cubic Al₂CdS₄ in Fd3̄m, at the lattice parameters of ZnAl₂S₄
functional: GGA-PBEsol
directionally averaged hole effective mass (harmonic mean): 0.589 m_e

tetragonal Cu₂ScSi₂ in I4/mmm
functional: GGA-PBEsol
electronic density of states near the Fermi level (within about 0.2 eV): 0.228 states/eV per atom
Hill shear modulus: 72.62 GPa
VRH Young's modulus: 184.4 GPa
C11: 204.1 GPa
C12: 80.13 GPa
C13: 99.23 GPa

SbTeI in P3m1
functional: r²SCAN+rVV10, averaged at 300 K
average hole effective mass: 0.64 m_e

trigonal GeSSe in P3m1, uniaxial [0001] strain of -1%
functional: PBE+D3(BJ)
C44: 11.88 GPa
ν_VRH: 0.271